Computed values

CaSnGeO5 in C2/c by DFT (r2SCAN) -> nearest-neighbour Ge–O distance 1.76 angstrom, nearest-neighbour Sn–O distance 1.97 angstrom, nearest-neighbour Ca–O distance 2.25 angstrom
orthorhombic GaZnIr2Sr2 in #72 by DFT (r2SCAN) -> nearest-neighbour Ir–Ga distance 2.51 angstrom, nearest-neighbour Ir–Zn distance 2.57 angstrom, nearest-neighbour Sr–Zn distance 3.21 angstrom
triclinic Mn13Ge2 in #2 by DFT (r2SCAN) -> nearest-neighbour Mn–Ge distance 2.57 angstrom, shortest Mn–Mn bond length 2.62 angstrom
CaCuP in I41md by DFT (r2SCAN) -> nearest-neighbour Cu–P distance 2.30 angstrom, nearest-neighbour Ca–P distance 3.04 angstrom
ClO2F in Cc by r²SCAN+rVV10 -> nearest-neighbour Cl–O distance 1.43 angstrom, nearest-neighbour Cl–F distance 1.75 angstrom
cubic InTm3N in #221 by DFT (r2SCAN) -> nearest-neighbour Tm–N distance 2.35 angstrom, nearest-neighbour Tm–In distance 3.32 angstrom
monoclinic PuAcNa2Se4 in #10 by r²SCAN+rVV10 -> nearest-neighbour Pu–Se distance 2.96 angstrom, nearest-neighbour Na–Se distance 3.02 angstrom, nearest-neighbour Ac–Se distance 3.07 angstrom
orthorhombic Al2GaAuLa in #44 by DFT (r2SCAN) -> nearest-neighbour Au–Al distance 2.49 angstrom, nearest-neighbour Au–Ga distance 2.60 angstrom, nearest-neighbour La–Al distance 3.26 angstrom
YPd3Au4 in Immm by DFT (r2SCAN) -> shortest Au–Au bond length 2.85 angstrom, nearest-neighbour Pd–Au distance 2.88 angstrom, nearest-neighbour Y–Pd distance 2.88 angstrom
KMgScS3 in P21/m by r²SCAN+rVV10 -> nearest-neighbour Mg–S distance 2.36 angstrom, nearest-neighbour Sc–S distance 2.49 angstrom, nearest-neighbour K–S distance 3.16 angstrom
V3Rh6Ga in P21/m by DFT (r2SCAN) -> nearest-neighbour Rh–Ga distance 2.49 angstrom, nearest-neighbour V–Rh distance 2.50 angstrom
C19H14N2O4 in P-1 by r²SCAN+rVV10 -> nearest-neighbour H–N distance 1.01 angstrom, nearest-neighbour C–H distance 1.08 angstrom, nearest-neighbour C–O distance 1.24 angstrom, shortest C–C bond length 1.35 angstrom, nearest-neighbour C–N distance 1.36 angstrom